{"compound": "orthorhombic ZnMnScS4", "space_group": "Imma, orthorhombic", "method": "DFT (r2SCAN)", "vibrational free energy (50 K) [meV/atom]": 39, "vibrational free energy (100 K) [meV/atom]": 36, "vibrational free energy (200 K) [meV/atom]": 21, "vibrational free energy (298 K) [meV/atom]": -4, "vibrational free energy (600 K) [meV/atom]": -122, "vibrational free energy (1000 K) [meV/atom]": -337}
{"compound": "BaCdS2", "space_group": "Pnma", "method": "DFT (r2SCAN)", "net magnetic moment [μB per atom]": 0.00}
{"compound": "tetragonal Zr2MnZn", "space_group": "P4/mmm, tetragonal", "method": "DFT (PBEsol)", "reflectance at 589 nm [%]": 55.60, "refractive index at 589 nm": 3.800, "extinction coefficient at 589 nm": 3.346, "refractive index at 193 nm": 1.139, "extinction coefficient at 193 nm": 2.244}
{"compound": "orthorhombic YCu2GaAl", "space_group": "Imm2, orthorhombic", "method": "DFT (r2SCAN)", "electrons per atom (filled shells, Y 4d)": 2.1, "band centre from the Fermi level (filled shells, Y 4d) [eV]": -2.20, "electrons per atom (filled shells, Cu 3d)": 9.7, "band centre from the Fermi level (filled shells, Cu 3d) [eV]": -3.22, "electrons per atom (filled shells, Ga 4s)": 1.1, "band centre from the Fermi level (filled shells, Ga 4s) [eV]": -6.84}
{"compound": "Fe4CoPdNi2", "space_group": "Pm", "system": "neutral Fe-on-Co antisite (site 2 of 2), 48-atom cell", "method": "DFT (r2SCAN)", "density of states within about 0.4 eV of the Fermi level [states/eV per atom]": 0.618, "spin polarisation near the Fermi level [%]": -57.06, "net spin moment of the cell [μB]": 94.12, "largest spin moment on one atom [μB]": 3.188}
{"compound": "hexagonal La2O", "space_group": "P6_3mc, hexagonal", "method": "DFT (PBEsol)", "lowest optical phonon at the zone centre (negative if imaginary) [cm⁻¹]": 17.30}
{"compound": "SnGe3", "space_group": "P-4m2", "system": "at 300 K", "method": "DFT (r2SCAN)", "median free path (heat carriers) [nm]": 240, "median speed (heat carriers) [km/s]": 2.4, "median lifetime (heat carriers) [ps]": 100}
{"compound": "orthorhombic LiSi2N3", "space_group": "Cmc2_1, orthorhombic", "method": "DFT (r2SCAN)", "volume [Å³ per atom]": 9.7}